BrPZn2 (I-42d); AMSET without the carriers' screening of phonons (r²SCAN's bands fitted to HSE06's, with spin-orbit coupling); ratio of POP to total scattering rate for holes in the pristine crystal at T = 900 K: 94 %; p-type power factor anisotropy at 900 K (AMSET, best-axis peak over worst-axis value at the same doping): 1.3; maximum p-type power factor along the best axis at 900 K from AMSET: 6.5 μW/(cm K²); AMSET electrical conductivity at 900 K for a hole concentration of 10¹⁹ cm⁻³: 2 S/cm; μh (p = 10¹⁹ cm⁻³, 900 K, AMSET): 1 cm² V⁻¹ s⁻¹
Bi2O7Se (P1); r²SCAN; total spin magnetic moment with spin-orbit coupling: 0.50 μB per formula unit